Calculated properties

r2SCAN predicts that tetragonal Ti2CuAg [P4mm, no. 99] has a Ti–Cu nearest-neighbor distance of 2.63 Å, a Cu–Ag nearest-neighbor distance of 2.69 Å and a Ti–Ag nearest-neighbor distance of 2.77 Å.
r2SCAN predicts that monoclinic HfMo3O6 [P2/m, no. 10] has a formation energy of -2.3 eV per atom.
rVV10 gives monoclinic tetracyanoethylene (C6N4) [P2_1/c, no. 14] (external pressure of 2 GPa) a cell volume per atom of 13 Å³/atom.
r2SCAN shifted to the HSE06 gap gives triclinic CuGeF6 [P-1, no. 2] an energy at which direct absorption first reaches 1 per micrometre of 4.84 eV, a calculated energy difference ΔE (absorption onset minus band gap) of 0.08 eV, an energy at which direct absorption first reaches 10 per micrometre of 4.84 eV, an absorption coefficient at 589 nm from direct transitions of 0.00 per μm and a maximum theoretical PV efficiency for a 0.5-micrometer-thick absorber (direct absorption only) of 0.0 %.
r2SCAN+rVV10 predicts that Pm-3m LaSn3(100) on P-43m Cu3NbS4(100) has a closest atomic contact across the interface of 2.55 Å.
r2SCAN predicts that monoclinic BiSc3S6 [P2_1/m, no. 11] has an incompressibility K of 73.3 GPa.
an optimally tuned hybrid with spin-orbit coupling gives monoclinic Ag2HgSiSe2S2 [C2, no. 5] a calculated Eg of 1.6 eV.
r2SCAN gives hexagonal PtPd [P-6m2, no. 187] an average DOS within approximately ±0.2 eV of the Fermi level of 1.850 states/eV per atom and a mean magnitude of the group velocity on the Fermi surface of 3.041 10⁵ m/s.
HSE06 predicts that orthorhombic Pd2SnSb [Amm2, no. 38] has a calculated Eg of 0.0 eV.
r2SCAN gives orthorhombic Y2Co2In [Immm, no. 71] a worst-axis resistivity scaling figure of merit ρ0 × λ of 18.8 ×10⁻¹⁶ Ω m² and a spin polarization of the current of 30 %.
r2SCAN predicts that tetragonal Mn2Co2IrPtAl2 [P-4m2, no. 115] has a μ0M of 1.04 T and a P(EF) of 49 %.
r2SCAN+rVV10 gives K2PrErSe4 [P2/m] a me* of 0.55 m_e.
r2SCAN gives tetragonal Ba5Pd2Ga [I4/mcm, no. 140] a shear modulus G of 9.3 GPa, an elastic modulus (E) of 24.7 GPa, a ν of 0.32, a density ρ of 5.45 g cm⁻³, an incompressibility K of 23.1 GPa and an AU of 0.32.
r2SCAN gives V5RhSi2 [P-4m2] a plasma energy ħω_p of 3.9 eV, a square root of the mean-square Fermi velocity of 0.33 ×10⁶ m/s, a sum of the spin-up and spin-down DOS at the Fermi energy of 0.69 per eV per atom, an electron–phonon mass-enhancement parameter λ of 0.57, a transport electron-phonon coupling constant of 0.59 and a median phonon energy weighted by α_tr²F(ω)/ω of 29 meV.
r2SCAN+rVV10 gives tetragonal CsTl2ZnBr5 [I4/mcm, no. 140] an occupied Zn 3d band center relative to the valence band maximum of -6.03 eV, a 4p-projected electron count per Br site in the occupied bands of 5.5 and an occupied Br 4p band center relative to the valence band maximum of -1.62 eV.
r2SCAN predicts that AlO(OH) [Pmn21] has an rms vibrational amplitude of Al in the a direction at 298 K of 0.052 Å, an Al rms displacement from equilibrium along b, ⟨u_b²⟩^(1/2), at 298 K of 0.058 Å, a root mean square atomic displacement (Al, ∥ c, 298 K) of 0.056 Å, an rms vibrational amplitude of O in the a direction at 298 K of 0.060 Å, an O rms displacement from equilibrium along b, ⟨u_b²⟩^(1/2), at 298 K of 0.060 Å and a root mean square atomic displacement (O, ∥ c, 298 K) of 0.060 Å.